Task: estimate the DFT (r2SCAN) result for Sr2PdGa3Sn4 (space group P-4m2).
Answer: unit cell volume (Z = 1) 253.6 Å³ and volume per atom 25.36 Å³

Task: estimate the r2SCAN+D4 result for 1T-TiSe2.
Answer: conventional cell volume (Z = 1) 66.99 Å³

Q: What does DFT (PBEsol) give for Tl3AsSe2S (space group Cm)?
A: The unit cell volume (14 atoms) is 379.3 Å³.

Q: What does DFT (PBEsol) give for AgNiAsCl (space group R3m)?
A: The unit cell volume (hexagonal axes) is 208.0 Å³, the number of formula units Z is 3 and the volume per atom is 17.33 Å³.

Q: What does DFT (r2SCAN) give for Ti3ZnAl (space group Cmcm)?
A: The unit-cell volume is 319.4 Å³ and the number of formula units Z is 4.

Q: What does DFT (r2SCAN) give for KBaAs (space group F-43m)?
A: The unit cell volume (Z = 4) is 475.0 Å³.

Q: What does DFT-LDA give for Hf2RuRh (space group Fm-3m)?
A: The volume of the conventional unit cell (16 atoms) is 259.5 Å³.

Q: What does DFT (r2SCAN) give for SrGaInS4 (space group P4/nbm)?
A: The volume of the conventional unit cell (14 atoms) is 348.0 Å³.